Calculated properties

Crystal  Symmetry  System  Theory  Remark  Defect–defect interaction energy (negative if attractive) [eV]
In2Ga6AsSe7  P1  distant dopant pair  r²SCAN+D3(BJ)  -  -0.209
Pd8Te7Cl  Cm  close pair  LDA  doubtful: it includes the strain energy of another functional's geometry  -0.146
Ni7RhAl8  I4/mmm  two dopants in close proximity  PET-OMAD-S (machine-learned potential)  -  -0.041
Mo10B5C  Cmme  middle dopant pair  HSE06  doubtful: it includes the strain energy of another functional's geometry  0.047